DFT results

crystal, space group, case, theory, remark, result
MnTiS₂, P6̄m2, -, r2SCAN meta-GGA, -, heat of formation -1.24 eV/atom
MnCo5, Cmmm, -, r2SCAN meta-GGA, -, elastic modulus c44 64.1 GPa; elastic modulus c55 150 GPa; elastic modulus c66 151 GPa
KGaPu₂Cl₈, P2/m, -, r²SCAN+U, -, cell volume per atom 32.7 A^3/atom
ordered In₀.₂₅Al₀.₇₅Te, P6₃mc, -, r²SCAN+rVV10, -, energy above the convex hull 15 meV/atom; atomisation energy per atom 3.42 eV/atom; mass density 4.54 g/cm^3; formation energy with SOC -0.424 eV/atom
Mg₄TaAg₅, P4/mmm, -, PET-OMat-S (machine-learned potential), -, cell volume per atom 18.2 A^3/atom
SrHfF₆, P2₁/c, -, r²SCAN with spin–orbit coupling, -, magnitude of the valence-band spin splitting 0.00 meV; coefficient α of the SOC-induced valence-band spin splitting 0.00 eV Å; conduction-band spin splitting 0.00 meV; spin-splitting parameter α of the conduction band 0.00 eV Å
Ca2MgPt4Sn3, P-4m2, "neutral Sn-on-Pt antisite (site 2 of 3), 30-atom cell", HSE12s, -, electronic DOS in a window of about ±0.4 eV centered on the Fermi energy 0.390 states/eV per atom
AsS₂, P2₁, -, r²SCAN+rVV10, -, mean atoms-in-molecules (AIM) charge on As 0.88 e; mean atoms-in-molecules (AIM) charge on S -0.44 e
FrZnNiF₆, Imma, -, r²SCAN+U, -, mean atoms-in-molecules (AIM) charge on Fr 0.96 e; mean atoms-in-molecules (AIM) charge on Zn 1.56 e; mean atoms-in-molecules (AIM) charge on Ni 1.75 e; mean atoms-in-molecules (AIM) charge on F -0.71 e
GeS, P4/nmm, -, r²SCAN with spin–orbit coupling, "The undoped crystal's own electrons and holes change the coefficient by 10 μV/K or more up to 10¹⁸ per cm³ at 900 K, and the second set's often at heavier doping and lower temperature too. Those values hang on the gap, and on giving electrons and holes the same relaxation time. r2SCAN usually makes a gap too narrow. HSE06 gives these bands a gap of 1.13 eV", intrinsic carrier density at 600 K 1.6e+16 cm^-3; intrinsic carrier density at 900 K 6.7e+17 cm^-3
Na₂NpCl₅, Cmcm, -, HSE06 hybrid DFT, -, computed direct band gap 3.77 eV
Au3SnP7, P21/m, "O on P's site, site 4f at 0.28 0.09 0.2", HSE06 hybrid DFT, further charges may be stable, (-1/+1) thermodynamic transition level above the valence band edge 0.36 eV; (-1/+1) thermodynamic transition level below the conduction band edge 0.11 eV
ScTiGa₂, P4/mmm, -, r2SCAN meta-GGA, -, plasma energy 4.13 eV; Fermi-surface rms average of vF 5.82 ×10⁵ m/s; ρλ 18.3 ×10⁻¹⁶ Ω m²; minimum plasma energy ħω_p 2.65 eV; Drude plasma energy (maximum over directions) 4.69 eV; figure of merit ρλ along the optimal transport axis 14.6 ×10⁻¹⁶ Ω m²
LaRuSi, P4/nmm, -, r2SCAN meta-GGA, -, SC gap 0.14 meV; relative variation of the superconducting energy gap Δ 48 %; London penetration depth λL 69 nm; coherence length 360 nm; electronic heat capacity coefficient renormalised by electron-phonon coupling 8.3 mJ/(K² mol of formula units); D(EF) including both spins 0.77 per eV per atom
Al₀.₂₅Ga₀.₇₅As₀.₆₂₅Sb₀.₃₇₅/In₀.₁₈₇₅Ga₀.₈₁₂₅As₀.₅Sb₀.₅ interface (substrate: InP(001)), -, -, HSE06 with spin–orbit coupling, -, electron barrier from Al₀.₂₅Ga₀.₇₅As₀.₆₂₅Sb₀.₃₇₅ into In₀.₁₈₇₅Ga₀.₈₁₂₅As₀.₅Sb₀.₅ -0.193 eV; hole barrier from Al₀.₂₅Ga₀.₇₅As₀.₆₂₅Sb₀.₃₇₅ into In₀.₁₈₇₅Ga₀.₈₁₂₅As₀.₅Sb₀.₅ -0.202 eV; computed Eg(Al₀.₂₅Ga₀.₇₅As₀.₆₂₅Sb₀.₃₇₅) 0.985 eV; computed Eg(In₀.₁₈₇₅Ga₀.₈₁₂₅As₀.₅Sb₀.₅) 0.589 eV
Sc5As4S, Immm, neutral S vacancy, r2SCAN meta-GGA, -, vacancy-induced change in total magnetic moment 0.00 μ_B